Within HSE, Y4Sc2C3S3 (C2/c) is found to have a calculated least direct gap of 1.05 eV and a calculated band gap with spin-orbit coupling of 0.61 eV. Ag3SeF (P2_1/c) was studied in r2SCAN + SOC, where its r2SCAN gap with the coupling equals 0.23 eV. Cs2Rb3PuO6 (C2/m) was studied in r2SCAN+U, where its electrons per atom (filled shells, Cs 5p) equals 5.9, its band centre from the valence band top (filled shells, Cs 5p) equals -7.37 eV, its electrons per atom (filled shells, Rb 4p) equals 5.9, its band centre from the valence band top (filled shells, Rb 4p) equals -10.25 eV, its electrons per atom (filled shells, Pu 6d) equals 1.7 and its band centre from the valence band top (filled shells, Pu 6d) equals -2.43 eV. Interstitial hydrogen in KAuSe (Cmcm) was studied in r2SCAN+rVV10 with HSE06 band edges, where its unpaired electrons (charge +1) equals 0.00, its unpaired electrons (charge 0) equals 1 and its unpaired electrons (charge -1) equals 0.00. Within r2SCAN+rVV10, La2Ru2I (P6_3/mmc) is found to have a magnetic moment of 0.3 μB per atom. Within r2SCAN with HSE06 band edges, a nitrogen-site vacancy in Mg8B5N10I (Imma) (site 16j at 0.14 0.04 0.65) (remark: further charges may be stable) is found to have a zero phonon line (hole capture at charge 0) of 2.97 eV, a relaxation energy (hole capture at charge 0) of 0.99 eV, a mean phonon energy (hole capture at charge 0) of 105 meV, a classical barrier to nonradiative capture (hole capture at charge 0) of 0.98 eV, an emission peak if radiative (hole capture at charge 0) of 1.98 eV and an emission width at 300 K (hole capture at charge 0) of 0.77 eV. Within r2SCAN+rVV10, Er2O2Se(0001) on top of rhombohedral Al2O3(0001) is found to have a work of separation of 1.38 J/m², a shortest distance across of 1.80 Å and an interface dipole of 1.37 eV. Within r2SCAN+rVV10, Pd3S(111) on top of Ti2AlN(0001) is found to have a work of separation of 4.80 J/m², a shortest distance across of 2.47 Å and a contact potential of -0.209 eV.